Computed values

Rb4CuGe2O7 (space group P-1) was studied in r²SCAN, where its energy above hull equals 21 meV/atom, its cohesive energy equals 4.18 eV/atom and its density equals 4.00 g/cm³.
Cs2KTl3Br6 (space group C2/m) was studied in r2SCAN+rVV10, where its energy above hull equals 36 meV/atom, its cohesive energy equals 2.99 eV/atom, its density equals 5.12 g/cm³ and its formation energy with spin-orbit coupling equals -1.415 eV/atom.
Zn2Te3O7(TeO3) (space group Pnma) was studied in r²SCAN, where its energy above hull equals 17 meV/atom, its cohesive energy equals 3.75 eV/atom, its density equals 5.66 g/cm³ and its formation energy with spin-orbit coupling equals -1.207 eV/atom.
Within r2SCAN+rVV10, Fr4Pb3Cl10 (space group I4/mmm) is found to have an energy above hull of 8 meV/atom, a density of 4.92 g/cm³ and a formation energy with spin-orbit coupling of -1.799 eV/atom.
Within r2SCAN+U+rVV10, VRe2O9 (space group Cmc21) is found to have an energy above hull of 0.0 meV/atom, a density of 5.27 g/cm³ and a formation energy with spin-orbit coupling of -1.891 eV/atom.
Within r2SCAN+rVV10, GePTe (space group Pnna) is found to have an energy above hull of 45 meV/atom, a cohesive energy of 3.37 eV/atom, a density of 4.43 g/cm³ and a formation energy with spin-orbit coupling of 0.001 eV/atom.
Within r2SCAN+rVV10, Tl2HgCl2F2 (space group I4/mmm) is found to have an energy above hull of 11 meV/atom, a cohesive energy of 2.85 eV/atom, a density of 7.26 g/cm³ and a formation energy with spin-orbit coupling of -1.383 eV/atom.
scheelite-type CsRuO4 (space group I41/a) was studied in r²SCAN, where its energy above hull equals 0.0 meV/atom, its cohesive energy equals 4.29 eV/atom and its density equals 3.94 g/cm³.
RbRhF6 (space group R-3) was studied in r²SCAN, where its energy above hull equals 0.0 meV/atom, its cohesive energy equals 3.51 eV/atom and its density equals 4.04 g/cm³.
Within r2SCAN+rVV10, Rb2CdU3S8 (space group R3m) is found to have an energy above hull of 51 meV/atom, a cohesive energy of 4.83 eV/atom, a density of 4.64 g/cm³ and a formation energy with spin-orbit coupling of -1.574 eV/atom.
Pr2Pd2O5 (space group P42/m) was studied in r²SCAN (remark: 4f levels left out), where its energy above hull equals 0.0 meV/atom and its density equals 7.69 g/cm³.
KPbInBr6 (space group P-31c) was studied in r2SCAN+rVV10, where its energy above hull equals 32 meV/atom, its cohesive energy equals 2.95 eV/atom, its density equals 4.38 g/cm³ and its formation energy with spin-orbit coupling equals -1.187 eV/atom.
Within r2SCAN+rVV10, PbSnI4 (space group C2/m) is found to have an energy above hull of 0.0 meV/atom, a cohesive energy of 2.69 eV/atom, a density of 5.56 g/cm³ and a formation energy with spin-orbit coupling of -0.574 eV/atom.
Within r2SCAN+U, Zn3CoO4 (space group Pmn2_1) is found to have an energy above hull of 5 meV/atom and a density of 5.58 g/cm³.
Na4Ag3PbF12 (space group Im-3) was studied in r²SCAN, where its energy above hull equals 26 meV/atom, its cohesive energy equals 3.48 eV/atom, its density equals 5.18 g/cm³ and its formation energy with spin-orbit coupling equals -2.143 eV/atom.
Within r²SCAN, La2ThPN5 (space group I4/mcm) is found to have an energy above hull of 1 meV/atom, a cohesive energy of 6.09 eV/atom, a density of 8.06 g/cm³ and a formation energy with spin-orbit coupling of -1.522 eV/atom.